crystal	space group	theory	result
monoclinic GaIn₃Sr₂	Cm, No. 8	r²SCAN	shear modulus G 25.6 GPa; Young's modulus E 63.5 GPa; Poisson coefficient 0.24; crystallographic density D_x 5.76 g/cm^3; incompressibility K 40.6 GPa; universal elastic anisotropy index 0.29
Cr2NiPt5	Pbam	r²SCAN	magnetisation μ_0M 0.48 T; degree of spin polarisation at the Fermi energy 69 %
monoclinic Bi₇ILa₇NaO₃₂	P2, No. 3	r²SCAN	crystallographic density D_x 7.27 g/cm^3; ΔE vs. competing phases 54 meV/atom; cohesion energy 4.81 eV per atom
monoclinic C₁₄H₈N₂O₄	Pc, No. 7	r2SCAN+rVV10	mean atoms-in-molecules (AIM) charge on C 0.43 e; mean atoms-in-molecules (AIM) charge on H 0.18 e; mean atoms-in-molecules (AIM) charge on O -1.22 e; mean atoms-in-molecules (AIM) charge on N -1.31 e